First-principles data

SG4 gives SnPb₃ in P4̄m2 a cell volume V of 158.2 Å³ and a number of formula units Z of 1.
GGA-PBEsol predicts that RbSc₂Cl₇ in Cmmm has a volume of the unit cell (Z = 2) of 513.2 Å³.
HSEsol predicts that TiPt₄Al₃ in I4/mmm has a volume of the conventional unit cell (16 atoms) of 231.4 Å³.
GGA-PBEsol predicts that LiLaWH₉ in P6̄m2 has a cell volume (12 atoms) of 93.24 Å³.
GGA-PBEsol gives Ge3Si2C in P3m1 a cell volume V (6 atoms) of 108.5 Å³ and a volume per atom of 18.08 Å³.
LDA gives IrRhP₄ in Pc a unit cell volume (Z = 2) of 177.8 Å³.
r²SCAN predicts that Hg₅S₄Se in Imm2 has a unit cell volume of 534.0 Å³, a number of formula units Z of 2 and a volume per atom of 26.70 Å³.
r²SCAN gives SrCaSn₂O₆ in Pmn2₁ a unit-cell volume of 258.3 Å³ and a number of formula units Z of 2.